{"compound": "rhombohedral ZnAl4As4S", "space_group": "R3m, No. 160", "system": "(0001) biaxial strain, ε = +0.8%", "method": "DFT-PBEsol", "remark": "doubtful", "average electronic part of the relative permittivity": 8.909, "static refractive index n(0) averaged over directions": 2.985}
{"compound": "rhombohedral ScZn3AlO6", "space_group": "R3m, No. 160", "method": "GAM", "average electronic part of the relative permittivity": 3.861, "static refractive index n(0) averaged over directions": 1.965, "double refraction (n_e − n_o)": -0.046}
{"compound": "tetragonal PbMg4SeTe4", "space_group": "I4/mmm, No. 139", "method": "DFT-PBEsol", "remark": "doubtful", "average electronic part of the relative permittivity": 11.76, "static refractive index n(0) averaged over directions": 3.429}
{"compound": "NaLuTe2", "space_group": "R-3m", "method": "DFT-PBEsol", "average electronic part of the relative permittivity": 7.825, "static refractive index n(0) averaged over directions": 2.797}
{"compound": "orthorhombic Cu2SiS2Te", "space_group": "Imm2, No. 44", "system": "pressurized to 12 GPa", "method": "DFT-r2SCAN", "remark": "doubtful", "average electronic part of the relative permittivity": 9.113, "static refractive index n(0) averaged over directions": 3.019}
{"compound": "orthorhombic ZnHfO3", "space_group": "Pnma, No. 62", "method": "DFT-PBEsol", "average electronic part of the relative permittivity": 5.105, "static refractive index n(0) averaged over directions": 2.259}
{"compound": "orthorhombic Sr2GeSe4", "space_group": "Ama2, No. 40", "system": "(001) biaxial strain, ε = -2.25%", "method": "GAM", "average electronic part of the relative permittivity": 5.888, "static refractive index n(0) averaged over directions": 2.427}
{"compound": "Sr3SSe2", "space_group": "P-3m1", "method": "DFT-PBEsol", "average electronic part of the relative permittivity": 5.223, "static refractive index n(0) averaged over directions": 2.285, "double refraction (n_e − n_o)": -0.003}
{"compound": "orthorhombic Cs3H2F", "space_group": "Immm, No. 71", "method": "AK13", "average electronic part of the relative permittivity": 2.304, "static refractive index n(0) averaged over directions": 1.518}
{"compound": "orthorhombic ordered NaAl0.5In0.5H4", "space_group": "Amm2, No. 38", "method": "DFT-r2SCAN", "average electronic part of the relative permittivity": 2.832, "static refractive index n(0) averaged over directions": 1.683}